{"compound": "Ba2SrFeO6 (barium strontium iron oxide)", "space_group": "Fm-3m", "method": "PBEsol+SOC", "net magnetic moment per formula unit [μB]": 4.00}
{"compound": "C12H14CoN4O4S2", "space_group": "P-1", "method": "r2SCAN+rVV10", "net magnetic moment per formula unit [μB]": 3.00}
{"compound": "Cs2SrCl4 (cesium strontium chloride)", "space_group": "I4/mmm", "method": "DFT-r2SCAN", "net magnetic moment per formula unit [μB]": 0.00}
{"compound": "Li2Fe3NbO8 (lithium iron niobium oxide)", "space_group": "R-3m", "method": "WC", "remark": "not the ground state", "net magnetic moment per formula unit [μB]": 14.33}
{"compound": "La2RhCuAs2 (lanthanum rhodium copper arsenide)", "space_group": "P-6m2", "method": "DFT-PBEsol", "net magnetic moment per formula unit [μB]": 0.00}
{"compound": "MoWVSnS8", "space_group": "Cm", "method": "DFT-r2SCAN", "remark": "another spin order may be lower", "net magnetic moment per formula unit [μB]": 1.25}
{"compound": "MoSeF7", "space_group": "P1", "method": "r2SCAN+U+rVV10", "net magnetic moment per formula unit [μB]": 0.00}
{"compound": "epsilon-cadmium(II) iodate", "method": "DFT-r2SCAN", "net magnetic moment per formula unit [μB]": 0.00}